DFT results

Zr3NiGe2Si2 (Pmm2), 20 GPa by optB88-vdW => theoretical band gap 0.0 eV
CsK2CoO2 (I4/mmm) by HSE06 => theoretical band gap 2.6 eV
K3Nb3O6(BO3)2 (P31m) by TASK => theoretical band gap 3.4 eV
MnCd2Bi3S6 (C2/m), constrained to the MnCo2Bi3S6 lattice by HSE06 => theoretical band gap 0.0 eV
K2LiBS3 (C2) by HSE06 => theoretical band gap 4.1 eV
TaMoZn4 (F-43m) by HSE06 => theoretical band gap 0.0 eV
HgZn3STe3 (R3m), on the lattice of HgCd3STe3 by HSE06 => theoretical band gap 0.3 eV
Ba2ScBiO6 (R-3), biaxially strained by -1% in the (0001) plane by M05-2X => theoretical band gap 7.1 eV
AgHg(SO4)2 (C2/m) by r2SCAN => theoretical band gap 0.5 eV
Cs3GeSe3 (C2/c) by r²SCAN+rVV10 => theoretical band gap 2.0 eV
Y3Pd2(100) slab (P4/mbm), t_film = 7.7 Å by optB88-vdW => theoretical band gap 0.0 eV
Rb3SmY2Se6 (C2/m) by HSE06 (remark: 4f levels left out) => theoretical band gap 2.7 eV